Simulation summary

r²SCAN with spin–orbit coupling gives mobile electrons in Hf2O6Ti in P42/mnm, no. 136 a thermopower at 600 K for a doping level of 1e+18 cm⁻³ of -854 μV/K, a thermopower at 600 K for a doping level of 1e+19 cm⁻³ of -655 μV/K, a thermopower at 600 K for a doping level of 1e+20 cm⁻³ of -457 μV/K and a thermopower at 600 K for a doping level of 1e+21 cm⁻³ of -257 μV/K. r²SCAN with spin–orbit coupling gives mobile electrons in Cu2S3SeSiZn in Cm, no. 8 a thermopower at 600 K for a doping level of 1e+18 cm⁻³ of -398 μV/K, a thermopower at 600 K for a doping level of 1e+19 cm⁻³ of -211 μV/K and a thermopower at 600 K for a doping level of 1e+20 cm⁻³ of -99 μV/K. HSE06 with spin–orbit coupling gives electrons in KCd(CO3)F in P-6c2 a thermopower at 600 K for a doping level of 1e+18 cm⁻³ of -507 μV/K, a thermopower at 600 K for a doping level of 1e+19 cm⁻³ of -311 μV/K and a thermopower at 600 K for a doping level of 1e+20 cm⁻³ of -135 μV/K. r²SCAN with spin–orbit coupling gives holes in tetragonal YOF in P4/nmm a thermopower at 600 K for a doping level of 1e+18 cm⁻³ of 839 μV/K, a thermopower at 600 K for a doping level of 1e+19 cm⁻³ of 641 μV/K, a thermopower at 600 K for a doping level of 1e+20 cm⁻³ of 442 μV/K and a thermopower at 600 K for a doping level of 1e+21 cm⁻³ of 244 μV/K. r²SCAN with spin–orbit coupling gives hole carriers in Ag2GeMgSe4 in I-4, no. 82 (remark: The undoped crystal's own electrons and holes change the coefficient by 10 μV/K or more up to 10¹⁸ per cm³ at 900 K, and the second set's often at heavier doping and lower temperature too. Those values hang on the gap, and on giving electrons and holes the same relaxation time. r2SCAN usually makes a gap too narrow. HSE06 gives these bands a gap of 1.54 eV) a thermopower at 600 K for a doping level of 1e+18 cm⁻³ of 681 μV/K, a thermopower at 600 K for a doping level of 1e+19 cm⁻³ of 484 μV/K, a thermopower at 600 K for a doping level of 1e+20 cm⁻³ of 297 μV/K and a thermopower at 600 K for a doping level of 1e+21 cm⁻³ of 142 μV/K. HSE06 with spin–orbit coupling gives hole carriers in CuMgO4V in Cmcm, no. 63 a thermopower at 600 K for a doping level of 1e+18 cm⁻³ of 830 μV/K, a thermopower at 600 K for a doping level of 1e+19 cm⁻³ of 631 μV/K, a thermopower at 600 K for a doping level of 1e+20 cm⁻³ of 433 μV/K and a thermopower at 600 K for a doping level of 1e+21 cm⁻³ of 236 μV/K. HSE06 with spin–orbit coupling predicts that hole carriers in BaP3 in C2/m, no. 12 has a thermopower at 600 K for a doping level of 1e+18 cm⁻³ of 695 μV/K, a thermopower at 600 K for a doping level of 1e+19 cm⁻³ of 497 μV/K, a thermopower at 600 K for a doping level of 1e+20 cm⁻³ of 305 μV/K and a thermopower at 600 K for a doping level of 1e+21 cm⁻³ of 140 μV/K. r²SCAN with spin–orbit coupling gives mobile electrons in zinc hydrazinecarboxylate (ZnC2O4N4H6) in Pc, no. 7 a thermopower at 600 K for a doping level of 1e+18 cm⁻³ of -683 μV/K, a thermopower at 600 K for a doping level of 1e+19 cm⁻³ of -485 μV/K, a thermopower at 600 K for a doping level of 1e+20 cm⁻³ of -289 μV/K and a thermopower at 600 K for a doping level of 1e+21 cm⁻³ of -113 μV/K. r²SCAN with spin–orbit coupling gives mobile electrons in cubic perovskite CsF3Yb (remark: The undoped crystal's own electrons and holes change the coefficient by 10 μV/K or more up to 10²⁰ per cm³ at 300 K, up to 10²⁰ at 600 K and up to 10²¹ at 900 K, and the second set's often at heavier doping and lower temperature too. Those values hang on the gap, and on giving electrons and holes the same relaxation time. r2SCAN can close a real gap. HSE06 gives these bands a gap of 1.18 eV) a thermopower at 600 K for a doping level of 1e+18 cm⁻³ of -35 μV/K, a thermopower at 600 K for a doping level of 1e+19 cm⁻³ of -35 μV/K, a thermopower at 600 K for a doping level of 1e+20 cm⁻³ of -35 μV/K and a thermopower at 600 K for a doping level of 1e+21 cm⁻³ of -28 μV/K. r²SCAN with spin–orbit coupling gives mobile electrons in Ag2HgS3SiTe in Cm, no. 8 (remark: The undoped crystal's own electrons and holes change the coefficient by 10 μV/K or more up to 10¹⁸ per cm³ at 600 K and up to 10¹⁹ at 900 K, and the second set's often at heavier doping and lower temperature too. Those values hang on the gap, and on giving electrons and holes the same relaxation time. r2SCAN usually makes a gap too narrow. HSE06 gives these bands a gap of 1.09 eV) a thermopower at 600 K for a doping level of 1e+18 cm⁻³ of -379 μV/K, a thermopower at 600 K for a doping level of 1e+19 cm⁻³ of -203 μV/K and a thermopower at 600 K for a doping level of 1e+20 cm⁻³ of -94 μV/K. r²SCAN with spin–orbit coupling predicts that mobile electrons in B2O9S2 in C2, no. 5 has a thermopower at 600 K for a doping level of 1e+18 cm⁻³ of -529 μV/K, a thermopower at 600 K for a doping level of 1e+19 cm⁻³ of -333 μV/K, a thermopower at 600 K for a doping level of 1e+20 cm⁻³ of -152 μV/K and a thermopower at 600 K for a doping level of 1e+21 cm⁻³ of -34 μV/K. HSE06 with spin–orbit coupling predicts that hole carriers in cadmium stannate (Cd2SnO4) in Pbam, no. 55 has a thermopower at 600 K for a doping level of 1e+18 cm⁻³ of 802 μV/K, a thermopower at 600 K for a doping level of 1e+19 cm⁻³ of 604 μV/K, a thermopower at 600 K for a doping level of 1e+20 cm⁻³ of 406 μV/K and a thermopower at 600 K for a doping level of 1e+21 cm⁻³ of 210 μV/K. HSE06 with spin–orbit coupling gives hole carriers in Ca4F5N in Immm, no. 71 a thermopower at 600 K for a doping level of 1e+18 cm⁻³ of 769 μV/K, a thermopower at 600 K for a doping level of 1e+19 cm⁻³ of 571 μV/K, a thermopower at 600 K for a doping level of 1e+20 cm⁻³ of 374 μV/K and a thermopower at 600 K for a doping level of 1e+21 cm⁻³ of 184 μV/K. HSE06 with spin–orbit coupling gives mobile electrons in tin(II) phenylphosphonate (C6H5O3PSn) in Cc, no. 9 a thermopower at 600 K for a doping level of 1e+18 cm⁻³ of -744 μV/K, a thermopower at 600 K for a doping level of 1e+19 cm⁻³ of -545 μV/K, a thermopower at 600 K for a doping level of 1e+20 cm⁻³ of -347 μV/K and a thermopower at 600 K for a doping level of 1e+21 cm⁻³ of -150 μV/K. r²SCAN with spin–orbit coupling gives electrons in wurtzite BAs in P63mc a thermopower at 600 K for a doping level of 1e+18 cm⁻³ of -632 μV/K, a thermopower at 600 K for a doping level of 1e+19 cm⁻³ of -435 μV/K, a thermopower at 600 K for a doping level of 1e+20 cm⁻³ of -247 μV/K and a thermopower at 600 K for a doping level of 1e+21 cm⁻³ of -114 μV/K. HSE06 with spin–orbit coupling predicts that hole carriers in AlCu4In3Se8 in P1, no. 1 has a thermopower at 600 K for a doping level of 1e+18 cm⁻³ of 624 μV/K, a thermopower at 600 K for a doping level of 1e+19 cm⁻³ of 427 μV/K, a thermopower at 600 K for a doping level of 1e+20 cm⁻³ of 239 μV/K and a thermopower at 600 K for a doping level of 1e+21 cm⁻³ of 98 μV/K. HSE06 with spin–orbit coupling gives holes in Ag2AlBSe4 in I-4 a thermopower at 600 K for a doping level of 1e+18 cm⁻³ of 733 μV/K, a thermopower at 600 K for a doping level of 1e+19 cm⁻³ of 535 μV/K, a thermopower at 600 K for a doping level of 1e+20 cm⁻³ of 339 μV/K and a thermopower at 600 K for a doping level of 1e+21 cm⁻³ of 157 μV/K. r²SCAN with spin–orbit coupling predicts that hole carriers in KNbS2 in P63/mmc, no. 194 (remark: The undoped crystal's own electrons and holes change the coefficient by 10 μV/K or more up to 10¹⁸ per cm³ at 900 K, and the second set's often at heavier doping and lower temperature too. Those values hang on the gap, and on giving electrons and holes the same relaxation time. r2SCAN usually makes a gap too narrow. HSE06 gives these bands a gap of 1.29 eV) has a thermopower at 600 K for a doping level of 1e+18 cm⁻³ of 504 μV/K, a thermopower at 600 K for a doping level of 1e+19 cm⁻³ of 308 μV/K and a thermopower at 600 K for a doping level of 1e+20 cm⁻³ of 135 μV/K. HSE06 with spin–orbit coupling predicts that mobile electrons in Al4GeO8 in C2/m, no. 12 has a thermopower at 600 K for a doping level of 1e+18 cm⁻³ of -472 μV/K, a thermopower at 600 K for a doping level of 1e+19 cm⁻³ of -277 μV/K and a thermopower at 600 K for a doping level of 1e+20 cm⁻³ of -109 μV/K. r²SCAN with spin–orbit coupling gives hole carriers in CuInSe3Zr in Cmcm, no. 63 (remark: The undoped crystal's own electrons and holes change the coefficient by 10 μV/K or more up to 10¹⁹ per cm³ at 600 K and up to 10²⁰ at 900 K, and the second set's often at heavier doping and lower temperature too. Those values hang on the gap, and on giving electrons and holes the same relaxation time. r2SCAN usually makes a gap too narrow. HSE06 gives these bands a gap of 0.78 eV) a thermopower at 600 K for a doping level of 1e+18 cm⁻³ of 160 μV/K, a thermopower at 600 K for a doping level of 1e+19 cm⁻³ of 388 μV/K, a thermopower at 600 K for a doping level of 1e+20 cm⁻³ of 226 μV/K and a thermopower at 600 K for a doping level of 1e+21 cm⁻³ of 82 μV/K. HSE06 with spin–orbit coupling gives hole carriers in Cl5Cs3Zn in I4/mcm, no. 140 (remark: The holes are so heavy that they may hop rather than move in bands, which the calculation assumes) a thermopower at 600 K for a doping level of 1e+18 cm⁻³ of 801 μV/K, a thermopower at 600 K for a doping level of 1e+19 cm⁻³ of 602 μV/K, a thermopower at 600 K for a doping level of 1e+20 cm⁻³ of 404 μV/K and a thermopower at 600 K for a doping level of 1e+21 cm⁻³ of 202 μV/K. HSE06 with spin–orbit coupling predicts that holes in KLaS2 in R-3m has a thermopower at 600 K for a doping level of 1e+18 cm⁻³ of 764 μV/K, a thermopower at 600 K for a doping level of 1e+19 cm⁻³ of 566 μV/K, a thermopower at 600 K for a doping level of 1e+20 cm⁻³ of 376 μV/K and a thermopower at 600 K for a doping level of 1e+21 cm⁻³ of 215 μV/K. r²SCAN with spin–orbit coupling gives hole carriers in Ca3InP3 in Pnma, no. 62 a thermopower at 600 K for a doping level of 1e+18 cm⁻³ of 571 μV/K, a thermopower at 600 K for a doping level of 1e+19 cm⁻³ of 375 μV/K, a thermopower at 600 K for a doping level of 1e+20 cm⁻³ of 193 μV/K and a thermopower at 600 K for a doping level of 1e+21 cm⁻³ of 64 μV/K. HSE06 with spin–orbit coupling predicts that electrons in Zr2RuPtSb2 in I-42d has a thermopower at 600 K for a doping level of 1e+18 cm⁻³ of -653 μV/K, a thermopower at 600 K for a doping level of 1e+19 cm⁻³ of -456 μV/K, a thermopower at 600 K for a doping level of 1e+20 cm⁻³ of -263 μV/K and a thermopower at 600 K for a doping level of 1e+21 cm⁻³ of -108 μV/K. HSE06 with spin–orbit coupling predicts that hole carriers in O11Te4Y2 in C2/c, no. 15 has a thermopower at 600 K for a doping level of 1e+18 cm⁻³ of 734 μV/K, a thermopower at 600 K for a doping level of 1e+19 cm⁻³ of 536 μV/K, a thermopower at 600 K for a doping level of 1e+20 cm⁻³ of 339 μV/K and a thermopower at 600 K for a doping level of 1e+21 cm⁻³ of 150 μV/K. HSE06 with spin–orbit coupling predicts that hole carriers in CuAu-ordered AsGa2Sb in P-4m2, no. 115 has a thermopower at 600 K for a doping level of 1e+18 cm⁻³ of 469 μV/K, a thermopower at 600 K for a doping level of 1e+19 cm⁻³ of 295 μV/K and a thermopower at 600 K for a doping level of 1e+20 cm⁻³ of 141 μV/K. r²SCAN with spin–orbit coupling predicts that hole carriers in Ca3N3V in Cmcm, no. 63 (remark: The undoped crystal's own electrons and holes change the coefficient by 10 μV/K or more up to 10¹⁹ per cm³ at 900 K, and the second set's often at heavier doping and lower temperature too. Those values hang on the gap, and on giving electrons and holes the same relaxation time. r2SCAN usually makes a gap too narrow. HSE06 gives these bands a gap of 1.89 eV) has a thermopower at 600 K for a doping level of 1e+18 cm⁻³ of 774 μV/K, a thermopower at 600 K for a doping level of 1e+19 cm⁻³ of 577 μV/K, a thermopower at 600 K for a doping level of 1e+20 cm⁻³ of 378 μV/K and a thermopower at 600 K for a doping level of 1e+21 cm⁻³ of 172 μV/K. HSE06 with spin–orbit coupling gives hole carriers in tin(IV) sulfite (Sn(SO3)2) in P21/c, no. 14 a thermopower at 600 K for a doping level of 1e+18 cm⁻³ of 691 μV/K, a thermopower at 600 K for a doping level of 1e+19 cm⁻³ of 493 μV/K, a thermopower at 600 K for a doping level of 1e+20 cm⁻³ of 297 μV/K and a thermopower at 600 K for a doping level of 1e+21 cm⁻³ of 116 μV/K. r²SCAN with spin–orbit coupling predicts that mobile electrons in AgScSn in P-62m, no. 189 (remark: The undoped crystal's own electrons and holes change the coefficient by 10 μV/K or more up to 10²¹ per cm³ at 300 K, up to 10²¹ at 600 K and up to 10²¹ at 900 K, and the second set's often at heavier doping and lower temperature too. Those values, of which some even have their sign reversed, hang on the overlap, and on giving electrons and holes the same relaxation time. r2SCAN can close a real gap. HSE06 gives these bands no gap) has a thermopower at 600 K for a doping level of 1e+18 cm⁻³ of -6 μV/K, a thermopower at 600 K for a doping level of 1e+19 cm⁻³ of -6 μV/K, a thermopower at 600 K for a doping level of 1e+20 cm⁻³ of -7 μV/K and a thermopower at 600 K for a doping level of 1e+21 cm⁻³ of -13 μV/K. HSE06 with spin–orbit coupling gives mobile electrons in thallium(III) selenide (Tl2Se3) in C2/c, no. 15 a thermopower at 600 K for a doping level of 1e+18 cm⁻³ of -524 μV/K, a thermopower at 600 K for a doping level of 1e+19 cm⁻³ of -332 μV/K, a thermopower at 600 K for a doping level of 1e+20 cm⁻³ of -170 μV/K and a thermopower at 600 K for a doping level of 1e+21 cm⁻³ of -69 μV/K. r²SCAN with spin–orbit coupling predicts that hole carriers in Ba3N8O8Si8Sr in P1, no. 1 has a thermopower at 600 K for a doping level of 1e+18 cm⁻³ of 693 μV/K, a thermopower at 600 K for a doping level of 1e+19 cm⁻³ of 495 μV/K, a thermopower at 600 K for a doping level of 1e+20 cm⁻³ of 299 μV/K and a thermopower at 600 K for a doping level of 1e+21 cm⁻³ of 129 μV/K. r²SCAN with spin–orbit coupling predicts that mobile electrons in AuBiK2 in Cmcm, no. 63 (remark: The undoped crystal's own electrons and holes change the coefficient by 10 μV/K or more up to 10¹⁸ per cm³ at 900 K, and the second set's often at heavier doping and lower temperature too. Those values hang on the gap, and on giving electrons and holes the same relaxation time. r2SCAN usually makes a gap too narrow. HSE06 gives these bands a gap of 1.28 eV) has a thermopower at 600 K for a doping level of 1e+18 cm⁻³ of -519 μV/K, a thermopower at 600 K for a doping level of 1e+19 cm⁻³ of -324 μV/K, a thermopower at 600 K for a doping level of 1e+20 cm⁻³ of -158 μV/K and a thermopower at 600 K for a doping level of 1e+21 cm⁻³ of -81 μV/K.